Calculated properties

NaCa₃B₈C₁₂ [Pmm2, #25] / r²SCAN / volume: 11.4 Å³/atom
CuPtCl₅ (copper platinum chloride) [C2/c, #15] / r2SCAN+U+rVV10 / volume: 23.1 Å³/atom